Simulation summary

r²SCAN predicts that the a-SiO₂/a-HfO₂ interface with Eu–Ta oxide interlayer (cation ratio 50:50) (remark: a learned potential made the glass) has a threshold-voltage change (ΔVTH) of -0.298 V, an additional thickness of 3.02 angstrom and an energy per cation relative to the crystalline oxide of -0.103 eV.